Computed values

## RuFeSc₁₀ (space group P1̄, triclinic)
r²SCAN results
cell volume: 263.0 Å³
number of formula units Z: 1

## AlGaMn₂ (space group P4/mmm, tetragonal)
r²SCAN results
cell volume: 56.04 Å³
number of formula units Z: 1

## TaInLaKO₆ (space group P4mm, tetragonal)
MACE-MPA-0 (machine-learned potential) results
cell volume (10 atoms): 140.8 Å³

## Sn₂TiO₆ (space group P3̄1m, trigonal)
LDA results
cell volume: 99.80 Å³
number of atoms in the cell: 9

## CuTi₃ (space group Pm3̄n, cubic)
GGA-PBE results
cell volume: 124.8 Å³
number of formula units Z: 2
volume per atom: 15.60 Å³

## FeCaO₂ (space group P4̄2₁m, tetragonal)
r²SCAN+U+rVV10 results
cell volume (Z = 2): 101.0 Å³

## OsNaKBr₆ (space group P3̄1c, trigonal)
r²SCAN+rVV10 results
cell volume (18 atoms): 576.0 Å³

## BeRbP (space group P4/nmm, tetragonal)
r²SCAN+rVV10 results
cell volume: 126.3 Å³
number of formula units Z: 2

## AlGa₃N₃P (space group R3m, rhombohedral)
PET-OMat-S (machine-learned potential) results
cell volume (hexagonal axes): 325.8 Å³
number of atoms in the cell: 24
volume per atom: 13.57 Å³

## SbSeBr (space group P2₁/m, monoclinic)
HSE06+D3 results
cell volume: 189.0 Å³
number of atoms in the cell: 6

## K₅H₃Cl₂ (space group C2/m, monoclinic)
r²SCAN+rVV10 results
cell volume: 511.0 Å³
number of formula units Z: 2

## Ga₄V₂Er (space group I4/mmm, tetragonal)
GGA-PBEsol results
cell volume (Z = 2): 219.9 Å³